First-principles data

Crystal, Space group, System, Theory, Remark, Result
Bi2MnSe4 (manganese bismuth selenide), "C2/m, no. 12", "(31-2) slab, terminated by Se over Bi", r2SCAN+rVV10, -, energy of occupied surface states above the valence band maximum 0.12 eV; mean in-plane tensile surface stress 0.3 N/m
GaN2Y3, "P6_3/mmc, no. 194", -, r²SCAN, -, compression modulus 113 GPa
CoGa5Tm, "P4/mmm, no. 123", -, r²SCAN, -, ρλ figure of merit along the worst transport axis 26.7 ×10⁻¹⁶ Ω m²
Cl6RuTi, "P31m, no. 157", -, r2SCAN+U+rVV10 shifted to the HSE06 gap, -, theoretical E_onset − Eg 0.10 eV; direct optical absorption onset E_onset at 10 μm⁻¹ 2.44 eV; direct absorption coefficient at 589 nm 0.00 per μm; maximum theoretical PV efficiency for a 0.5-micrometer-thick absorber (direct absorption only) 12.3 %
Al2O3/Re3La interface, -, -, r2SCAN with HSE06 band edges, a learned potential made the glass; doubtful, Schottky barrier height for holes 4.897 eV
LaYMnRh2, Pmmn, -, optPBE-vdW, -, "near-Fermi-level density of states (DOS, window half-width ≈ 0.4 eV) 0.835 states/eV per atom; DOS spin polarization near EF -25.40 %; maximum site-projected spin moment 3.547 Bohr magnetons"
AgLa3, "Imm2, no. 44", -, r²SCAN, -, number of 5d electrons per lanthanum atom in filled states 2.3; centroid of the occupied La 5d PDOS (EF = 0) -0.94 eV; number of 4f electrons per lanthanum atom in filled states 0.1; centroid of the occupied La 4f PDOS (EF = 0) -0.69 eV; number of 4d electrons per silver atom in filled states 9.7; centroid of the occupied Ag 4d PDOS (EF = 0) -4.95 eV
AsGeLa2, "Cmcm, no. 63", -, r2SCAN+rVV10, -, number of 5d electrons per lanthanum atom in filled states 2.1; number of 4f electrons per lanthanum atom in filled states 0.1; centroid of the occupied La 4f PDOS (EF = 0) -1.88 eV; number of 4s electrons per germanium atom in filled states 1.4; centroid of the occupied Ge 4s PDOS (EF = 0) -8.28 eV; number of 4p electrons per germanium atom in filled states 2.7
CaCu2Ga2, "P4/nmm, no. 129", -, r²SCAN, -, average Bader charge of Ca 1.41 e; average Bader charge of Cu -0.52 e; average Bader charge of Ga -0.18 e
NbTa5Te12, "C2/m, no. 12", -, r2SCAN+rVV10, -, Drude plasma frequency 3.54 eV; rms band velocity at the Fermi level 4.77 ×10⁵ m/s; ρ0 × λ 19.5 ×10⁻¹⁶ Ω m²; smallest principal plasma frequency 1.37 eV; largest principal plasma frequency 4.23 eV; figure of merit ρλ along the optimal transport axis 13.9 ×10⁻¹⁶ Ω m²
ThCr2Si2-type Co2Si2Sr, "I4/mmm, no. 139", "(001) slab, terminated by a half-occupied layer of Sr over Si", r²SCAN, -, outward relaxation of surface Sr atoms relative to the slab center -0.14 Å
Ni4PdPt3, P4/mmm, -, r²SCAN, -, Drude plasma frequency 6.05 eV; rms band velocity at the Fermi level 4.56 ×10⁵ m/s; ρ0 × λ 7.34 ×10⁻¹⁶ Ω m²; smallest principal plasma frequency 5.84 eV; largest principal plasma frequency 6.45 eV; figure of merit ρλ along the optimal transport axis 6.48 ×10⁻¹⁶ Ω m²
Al12Ba6Bi2O27, "R3, no. 146", -, r²SCAN, -, E_f -3.11 eV per atom
AlCdCuS3, "Cm, no. 8", CB electrons, r2SCAN + SOC, -, Seebeck coefficient S at T = 300 K and doping concentration 1e+18 cm⁻³ -296 uV/K; Seebeck coefficient S at T = 300 K and doping concentration 1e+19 cm⁻³ -123 uV/K; Seebeck coefficient S at T = 300 K and doping concentration 1e+20 cm⁻³ -34 uV/K
MgPd3Sc4, "P4/mmm, no. 123", -, r²SCAN, "metallic, and in good metals electrons carry most of the heat", "Pugh's ratio B/G 2.73; P-wave velocity VP 4.98 km/s; transverse sound velocity 2.47 km/s; average speed of sound 2.77 km/s; Debye temperature (ΘD) 310 K; κph,min 0.78 W/m·K"
H6K2Mn, "Fm-3m, no. 225", "Re-on-Mn substitution (Re_Mn), 1 out of 4", HSE, doubtful, theoretical maximum gap around the Fermi energy 1.726 eV
SrAu2Ge2, I4/mmm, -, r²SCAN, -, color coordinate L* 74; CIELAB red-green coordinate a* -2; CIE 1976 b* coordinate -7; chroma C* 7
MgSiTe4Tl2, "I-42m, no. 121", uniaxial [100] strain of -3%, AM05, -, volume 30.6 Å^3/atom
BiIn2N6Sc3, "P3m1, no. 156", -, PET-OMat-S (machine-learned potential), without LO-TO splitting, highest-frequency Γ mode without LO–TO splitting 592 cm^-1
rhombohedral silver bismuth diselenide, -, hole carriers, HSE06 + SOC, -, Seebeck coefficient S at T = 300 K and doping concentration 1e+18 cm⁻³ 554 uV/K; Seebeck coefficient S at T = 300 K and doping concentration 1e+19 cm⁻³ 359 uV/K; Seebeck coefficient S at T = 300 K and doping concentration 1e+20 cm⁻³ 187 uV/K; Seebeck coefficient S at T = 300 K and doping concentration 1e+21 cm⁻³ 67 uV/K
Cr2K2O8Pb, "R-3m, no. 166", -, r2SCAN shifted to the HSE06 gap, -, long-wavelength refractive index 2.08; ε∞ 4.34; refractive index at 589 nm 2.18; static electronic birefringence 0.055; birefringence at 589 nm 0.089; Abbe no. 15
Co2Hf2Mn, "Immm, no. 71", -, r²SCAN, -, magnitude of the Mn quadrupole coupling constant 68.1 MHz; Mn NQR frequency ν_NQR (highest line) 20.0 MHz; Co-site Vzz 3.29 ×10²¹ V/m²; quadrupole asymmetry parameter for cobalt 0.20; magnitude of the Co quadrupole coupling constant 33.4 MHz; Co NQR frequency ν_NQR (highest line) 7.13 MHz
"Si2N2O(100)/SnO2(100), coincidence cell 3", -, -, r2SCAN+rVV10, -, shortest nearest-neighbor distance across the interface 1.68 Å
GeLaRh6Sb3, "P-6m2, no. 187", Sb-121 Moessbauer spectrometry, r²SCAN, -, antimony isomer shift referenced to InSb 1.81 mm/s; Sb quadrupole coupling constant -4.70 mm/s; Sb-site Vzz 10.7 ×10²¹ V/m²; quadrupole asymmetry parameter for antimony 0.54